Simulation summary

Within r2SCAN, a neutral interstitial nitrogen atom (N_i) in YPdAl5 (space group P4/mmm) (28-atom cell, from the pure elements) is found to have a defect formation energy of -0.9 eV.
Within r2SCAN+D3(BJ), neutral antisite selenium on the tin sublattice (Se_Sn) in SnGeSe4 (space group Pc) (36-atom cell, from the pure elements) (remark: doubtful: it includes the strain energy of another functional's geometry) is found to have a defect formation energy of 2.7 eV.
A neutral strontium vacancy (Vac_Sr) in SrV4O9 (space group P4/n) (Sr-rich) was studied in r2SCAN+U, where its defect formation energy equals 7.9 eV.
A neutral palladium vacancy (V_Pd) (site 3 of 4) in Pd3Bi (space group Pmma) (32-atom cell, Bi-rich) was studied in r2SCAN, where its defect formation energy equals 0.3 eV.
Within r2SCAN+rVV10, a neutral titanium vacancy (V_Ti) in 1T-TiSe2 (space group P-3m1) (Ti-rich) is found to have a defect formation energy of 5.7 eV.
A neutral silver vacancy (V_Ag) in Ag2ZnSnTe2S2 (space group Fmm2) (Ag-rich) was studied in r2SCAN+rVV10, where its defect formation energy equals 0.1 eV.
Within r2SCAN+rVV10, a neutral Se vacancy in KLaTeSe (space group R3m) (Se-rich) is found to have a defect formation energy of 5.2 eV.
Within PET-OMAD-S (machine-learned potential), a neutral platinum vacancy (V_Pt) in Zr2PtPdAl2 (space group P-6m2) (36-atom cell, from the pure elements) is found to have a defect formation energy of 3.5 eV.
Within r2SCAN, a neutral platinum vacancy (V_Pt) in BaPtZn (space group P63/mmc) (24-atom cell, from the pure elements) is found to have a defect formation energy of 2.0 eV.
Within r2SCAN-L, neutral antisite yttrium on the lanthanum sublattice (Y_La) (site 1 of 3) in La5Y3S8 (space group R-3m) (32-atom cell, from the pure elements) (remark: doubtful: it includes the strain energy of another functional's geometry) is found to have a defect formation energy of 0.3 eV.
A neutral Bi vacancy in skippenite (Bi2TeSe2) (space group R-3m) (Bi-rich) was studied in r2SCAN+rVV10, where its defect formation energy equals 2.9 eV.
A neutral europium vacancy (V_Eu) in EuMgSi (space group Pnma) (Eu-rich) was studied in r2SCAN, where its defect formation energy equals 2.5 eV.